triclinic Bi6O5F8 in P1 | r²SCAN | cell volume per atom 14.9 Å³ per atom
orthorhombic Sc2Se3 in Fddd, vacancy on the Sc sublattice, 16g site at (0.12, 0.12, 0.38) | HSE | (-3/-1) charge transition level above the VBM 0.66 eV | (-3/-1) charge transition level below the CBM 0.80 eV
rhombohedral Ca4Pt3Ag (10-10) in R-3m, 7.1 Å thick film | GGA-PBEsol | surface formation energy 0.96 J/m2
monoclinic Y2Ir2Si2C in C2/m | r²SCAN | bulk modulus K 151 GPa
monoclinic Fe5Co2Al7 in C2/m | r²SCAN | max. atomic moment 2.08 μB | saturation magnetisation μ_0M_s 0.00 T | abs((N_↑ − N_↓)/(N_↑ + N_↓)) at E_F 0.00 %
trigonal Ga5AlN2P4 in P3m1, under biaxial strain of +1.6% in the (11-20) plane, other dimensions fixed | GGA-PBEsol | lowest zone-center optical phonon frequency (negative if imaginary) 50.21 cm⁻¹
tetragonal PrScSi in I4/mmm | r²SCAN | ε_2 at 0.5 eV excluding the intraband (Drude) term 18 | ε_2 at 0.75 eV excluding the intraband (Drude) term 17 | ε_2 at 1 eV excluding the intraband (Drude) term 20 | ε_2 at 1.25 eV excluding the intraband (Drude) term 17 | ε_2 at 1.5 eV excluding the intraband (Drude) term 21 | ε_2 at 2 eV excluding the intraband (Drude) term 17
Sc2CAs in P63/mmc | r²SCAN | L* (CIELAB colour) 75 | CIELAB a* -4 | CIELAB yellow-blue coordinate b* -2 | chroma (C*_ab) 4
rhombohedral NaZr2BiTe2 in R-3m, external pressure of 1.5 GPa | r²SCAN | volumetric change -2.909 %
monoclinic Ag5Ge2Te7 in C2 | r²SCAN+rVV10 | heat of formation -0.05 eV per atom
triclinic C6H12O2N2 in P-1 | r²SCAN+SOC | hole-band spin splitting 0.00 meV | linear spin-splitting coefficient for holes 0.00 eV Å | SOC-induced conduction-band spin splitting 0.00 meV | conduction-band spin-splitting constant α 0.00 eV Å
Ti2FePdBi2 in I-42d | r²SCAN | average Bader charge of Ti 1.29 e | average Bader charge of Fe -0.61 e | average Bader charge of Pd -1.13 e | average Bader charge of Bi -0.42 e
a-Se41Ge23Sb23Ga13 | r²SCAN+rVV10 (remark: a learned potential made the glass; this method failed its lab check; its conductivities tend to be low) | AF thermal conductivity at room temperature 0.179 W/m·K | thermal diffusivity κ/(ρc) at room temperature 0.126 mm²/s
SrLaRh2In4 in Amm2 | r²SCAN | L* (CIELAB colour) 74 | CIELAB a* 2 | CIELAB yellow-blue coordinate b* -1 | chroma (C*_ab) 2
tetragonal LaGa6 (201) in P4/nbm | r²SCAN | E_vac − E_F 4.06 eV
SO3 in P21/c, +2.25% biaxial strain in the (001) plane, other dimensions held | SevenNet-l3i5+D3(BJ) (machine-learned potential) | lowest zone-center optical phonon frequency (negative if imaginary) 36.23 cm⁻¹